First-principles data

| Compound | Space group | Functional | Result |
|---|---|---|---|
| manganese cobalt germanide Mn5CoGe2 | Amm2, no. 38 | DFT (r2SCAN) | unit cell volume (Z = 2) 220.3 Å³; volume per atom 13.77 Å³ |
| TiGa12 | Im-3 | DFT (PBEsol) | cell volume V 443.2 Å³; number of atoms in the cell 26 |
| L21 AlAu2Sc | - | r²SCAN+rVV10 | volume of the unit cell 277.8 Å³; number of atoms in the cell 16 |
| Sn2Te | P63/mmc | DFT (PBEsol) | volume of the unit cell 176.1 Å³; number of atoms in the cell 6 |